At the DFT-r2SCAN level, L12 Pd$_3$Ti (+1.6% strain applied along the [001] axis) shows a mean Fermi velocity of 2.680 10⁵ m/s, a Drude plasma energy (mean over directions) of 2.668 eV, a Drude plasma energy (in the basal plane) of 2.637 eV, a Drude plasma energy (along c) of 2.728 eV, a resistivity times mean free path, ρλ (mean over directions) of 31.36 10⁻¹⁶ Ω m² and a resistivity times mean free path, ρλ (in the basal plane) of 31.39 10⁻¹⁶ Ω m².
At the DFT-r2SCAN level, Np$_4$O$_{13}$Rb$_3$ [Cmcm, no. 63] shows an energy of formation of -2.79 eV/atom.
At the a learned potential, Reuss's bound at 300 K, on a structure that the potential relaxed and DFT didn't level, Au$_4$BaGe$_{12}$ [Im$\bar{3}$, no. 204] shows a Reuss bulk modulus at 300 K by a learned potential of 93.4 GPa.
At the PBE+D3(BJ) level, rock-salt BaTe [Fm-3m] shows a theoretical band gap of 1.43 eV.
According to DFT-r2SCAN, Ga$_4$MnPd [F222, no. 22] has a volume of 15.1 Å³/atom.
At the PBE+D3(BJ) level, CuAu-ordered GaInP$_2$ [P$\bar{4}$m2, no. 115] shows a theoretical smallest direct gap of 1.009 eV. When Ga0.5In0.5P (alloy, F-43m) is measured, the band gap is 1.9 eV (298 K, direct, random alloy (disordered Ga/In)).
According to r2SCAN+U, BMn$_2$O$_4$ [P2$_1$/c, no. 14] has a largest atomic moment of 4.16 μB, a magnetisation of 0.00 T and a lead of parallel spins over the best other order of -13 meV per magnetic atom.
At the DFT-PBEsol level, Co2Ni2SiGe3 [Pm] (-3% uniaxial strain along [010], other dimensions held) shows a mean distance to the nearest neighbour of 2.283 Å, a shortest distance from Ni to its first shell of neighbours of 2.263 Å and a longest distance from Ni to its first shell of neighbours of 2.808 Å.
At the DFT-r2SCAN level, KAu2Zn3 [P6/mmm, No. 191] shows a density of 8.59 g/cm³, a cohesive energy of 2.25 eV/atom and a states at Fermi level of 0.23 per eV per atom.
At the DFT-HSE06 level, sodium tetrafluoroborate (NaBF$_4$) [I4$_1$/a, no. 88] shows a theoretical least direct gap of 10.61 eV.
At the DFT-PBE level, Ba2SeIBr [P21/m] shows an energy of formation of -2.02 eV/atom.
At the DFT-PBE level, a neutral v$_\text{Os}$ center in OsTa$_2$V [Fm$\bar{3}$m, no. 225] (32-atom supercell, referenced to the pure elements) shows a defect formation energy of 4.46 eV.